Calculated properties

cubic MgSiO$_3$ (Pm$\bar{3}$m)
functional: r2SCAN, averaged at 300 K, over all directions
⟨m$_h$*⟩: 1.44 m0

orthorhombic Zr$_3$MoRu$_2$Si$_3$ (Amm2)
functional: r2SCAN
average volume per atom: 16.1 A^3/atom

orthorhombic In$_2$TeCl (Pmmn)
functional: r2SCAN+rVV10
CIE L*: 68
CIE 1976 a* coordinate: -1
colour coordinate b*: 3
colour coordinate C* (CIELAB): 4

triclinic C$_{16}$H$_{13}$BF$_2$O$_3$ (P$\bar{1}$)
functional: r2SCAN+rVV10 shifted to the HSE06 gap
calculated excess of the optical onset over the energy gap: 0.12 eV
photon energy hν at the 10 per micron onset of direct absorption: 2.86 eV
absorption coefficient at 589 nm from direct transitions: 0.00 per μm
ideal solar cell efficiency for a 0.5 μm thick absorber with direct absorption only: 9.6 %

monoclinic Ag$_2$P$_2$O$_5$F$_2$ (C2/c), hole transport
functional: r2SCAN + spin-orbit coupling
remark: The holes are so heavy that they may hop rather than move in bands, which the calculation assumes
(S²σ/τ)_max at T = 300 K: 8.4 ×10¹⁰ W/(m K² s)
(S²σ/τ)_max at T = 600 K: 11 ×10¹⁰ W/(m K² s)
(S²σ/τ)_max at T = 900 K: 11 ×10¹⁰ W/(m K² s)

tetragonal C$_{10}$H$_4$Cl$_4$O$_2$ (I4$_1$/a)
functional: r2SCAN+rVV10
energy above the hull (EAH): 520 meV atom⁻¹
cohesive energy E$_c$: 4.81 eV/atom
D$_{calc}$: 1.71 g/cm³

monoclinic CuAlSeTe(0 1 0) slab (Cc), 16.3 Å thick
functional: mTASK
surface electron affinity χ: 3.07 eV

trigonal SrPbV$_2$O$_8$ (P$\bar{3}$), at the lattice parameters of SrGeV$_2$O$_8$
functional: PBEsol
softest optical mode frequency at q = 0 (negative if unstable): -48.18 1/cm
average electronic part of the relative permittivity: 4.523
directionally averaged long-wavelength refractive index: 2.127
double refraction (n$_e$ − n$_o$): -0.023

BiAlF6 (R-3)
functional: r2SCAN
Pugh's ductility index (B/G): 0.88
speed of longitudinal sound waves: 3.17 km/s
transverse sound velocity: 2.13 km/s
Debye sound velocity v$_D$: 2.33 km/s
Debye temperature: 289 K
minimum lattice contribution to the thermal conductivity: 0.72 W m-1 K-1

M'-LuTaO4 (P2/c), Zr on Lu's site, in the growth that favours it most
functional: r2SCAN with HSE06 band edges
formation energy ΔE$_f$ with the Fermi level at the center of the bandgap: -1.23 eV

orthorhombic C$_8$H$_8$O$_4$W (Aea2)
functional: r2SCAN+rVV10
⟨q$_{Bader}$⟩(W): 1.64 e
⟨q$_{Bader}$⟩(H): 0.06 e
⟨q$_{Bader}$⟩(C): 0.34 e
⟨q$_{Bader}$⟩(O): -1.20 e

tetragonal Cs$_2$K$_2$TeO$_5$ (P4$_2$/mnm)
functional: r2SCAN shifted to the HSE06 gap
photon energy hν at the 1 per micron onset of direct absorption: 4.80 eV
calculated excess of the optical onset over the energy gap: 0.85 eV
photon energy hν at the 10 per micron onset of direct absorption: 5.51 eV
absorption coefficient at 589 nm from direct transitions: 0.00 per μm
ideal solar cell efficiency for a 0.5 μm thick absorber with direct absorption only: 0.0 %

monoclinic Ta$_4$Ni$_3$Te$_{16}$ (C2/m)
functional: r2SCAN+rVV10
heat of formation: -0.33 eV/atom

monoclinic AgBiO(SeO$_4$) (C2/c)
functional: r2SCAN
4d-projected electron count per Ag site in the occupied bands: 9.9
centre of gravity of the occupied Ag 4d states with respect to the top of the valence band: -2.61 eV
6s-projected electron count per Bi site in the occupied bands: 1.8
centre of gravity of the occupied Bi 6s states with respect to the top of the valence band: -9.22 eV
6p-projected electron count per Bi site in the occupied bands: 1.2
centre of gravity of the occupied Bi 6p states with respect to the top of the valence band: -5.04 eV

triclinic Na$_3$LiTeO$_5$ (P$\bar{1}$)
functional: r2SCAN
single-crystal elastic constant C44: 50.6 GPa
single-crystal elastic constant C55: 37.0 GPa
single-crystal elastic constant C66: 50.2 GPa
single-crystal elastic constant C14: 2.9 GPa
single-crystal elastic constant C15: -11.3 GPa
single-crystal elastic constant C16: -8.6 GPa

triclinic C$_4$H$_{13}$NO$_6$P$_2$Zn (P$\bar{1}$)
functional: r2SCAN+rVV10
vib. free energy (50 K): 207 meV atom⁻¹
vib. free energy (100 K): 206 meV atom⁻¹
vib. free energy (200 K): 200 meV atom⁻¹
vib. free energy (298 K): 191 meV atom⁻¹
vib. free energy (600 K): 141 meV atom⁻¹
vib. free energy (1000 K): 38 meV atom⁻¹